| Crystal | Space group | Method | Result |
|---|---|---|---|
| IrPtRbO6 | P312 | r2SCAN | volume of the unit cell 148.2 Å³; number of atoms in the cell 9 |
| ScYN2 | P-3m1 | PET-OMat-S (machine-learned potential) | volume of the unit cell (Z = 3) 157.3 Å³ |
| LiRb5SOTe | P4mm | PBEsol | volume of the unit cell (Z = 1) 342.5 Å³ |
| InTa2TiB4 | Pmmm | r2SCAN | volume of the unit cell 93.84 Å³; number of atoms in the cell 8 |
| Cu2Ir | P-3m1 | r²SCAN-L | volume of the unit cell 38.83 Å³; number of atoms in the cell 3 |
| Cu6Y2Lu7 | I4/mmm | r2SCAN | volume of the unit cell (30 atoms) 645.3 Å³; volume per atom 21.51 Å³ |
| Sn2TiS5Se | P3m1 | MACE-MPA-0+D3(BJ) (machine-learned potential) | volume of the unit cell 195.6 Å³; number of atoms in the cell 9 |
| α-cristobalite GeO2 | P4_12_12 | r2SCAN | volume of the unit cell 176.2 Å³; number of formula units Z 4 |
| Tc3ReO | P-3m1 | r2SCAN | volume of the unit cell (20 atoms) 269.8 Å³ |
| Mg3CdSe4 | R-3m | mBEEF | volume of the unit cell (hexagonal axes, 24 atoms) 505.4 Å³; volume per atom 21.06 Å³ |
| PbCaI4 | C2/m | r²SCAN+rVV10 | volume of the unit cell (Z = 2) 496.9 Å³; volume per atom 41.41 Å³ |
| AuPtAgO2 | P2/m | r2SCAN | volume of the unit cell (Z = 16) 1097 Å³; volume per atom 13.71 Å³ |